First-principles data

Within DFT (PBEsol), PdBaC₃ (space group #191) is found to have a magnetic moment of 0.00 μB per formula unit.

Within PBEsol+SOC, FeBr₄ (space group #121) (remark: another spin order may be lower) is found to have a magnetic moment of 4.00 μB per formula unit.

MnSr₃N₃ (space group #63) was studied in r2SCAN meta-GGA, where its magnetic moment equals 0.00 μB per formula unit.

Pd₅Hf₃Na (space group #107) was studied in r2SCAN+rVV10, where its magnetic moment equals 0.00 μB per formula unit.

MoCsF₄ (space group #10) was studied in r2SCAN meta-GGA, where its magnetic moment equals 0.00 μB per formula unit.

Within r2SCAN+rVV10, anduoite (RuAs₂) is found to have a magnetic moment of 0.00 μB per formula unit.

Within r2SCAN meta-GGA, Zr₆BN₄ (space group #12) is found to have a magnetic moment of 0.00 μB per formula unit.

Rb2Se2O3 (space group P-3m1) was studied in r2SCAN meta-GGA, where its magnetic moment equals 0.00 μB per formula unit.

Sc6Ni2Sn (space group Immm) was studied in r2SCAN meta-GGA, where its magnetic moment equals 0.00 μB per formula unit.

ErOF (space group #14) was studied in r2SCAN meta-GGA (remark: 4f moments left out), where its magnetic moment equals 0.00 μB per formula unit.

Within r2SCAN meta-GGA, Mn2VGeN (space group I4/mcm) (remark: doubtful; another spin order may be lower) is found to have a magnetic moment of 5.37 μB per formula unit.

half-Heusler NiMnSb (space group #216) was studied in r2SCAN meta-GGA, where its magnetic moment equals 4.06 μB per formula unit.